According to r²SCAN+rVV10, hexagonal BaNiO3(10-10)/cubic BeS(110) has a work of separation of 0.528 J/m², a shortest distance across of 1.55 Å and an interface dipole of -2.00 eV.
According to r2SCAN, Li7TaO6 (space group R3, no. 146) has an elastic constant (C15) of 11.5 GPa.